Within HSE06, Cr1 Cu1 F7 Sr1 [C2/c] is found to have a conventional cell volume of 572.0 Å³, a number of atoms in the cell of 40 and a volume per atom of 14.30 Å³.
Ba1 Mg2 Sb2 [P-3m1] was studied in N12, where its conventional cell volume equals 156.9 Å³, its number of atoms in the cell equals 5 and its volume per atom equals 31.37 Å³.